Calculations on Au₂GeSSe₂ [Cmc2₁, #36] with LC-ωPBE (remark: doubtful: it relaxed to a cell whose proportions differ from the given one's by over 8%) yield a computed Eg (direct) of 6.594 eV.
Calculations on CaPbAg₄Ge₂S₈ [P222, #16] with HSE06 yield a computed Eg (direct) of 1.544 eV.
Calculations on Mg₂BrI₃ [Pm, #6] ([010] axis strained uniaxially by -3%) with LDA yield a computed Eg (direct) of 3.255 eV.
With HSE06, we obtain for In₃Al₄P₄As₃ [R3m, #160] a computed Eg (direct) of 1.596 eV.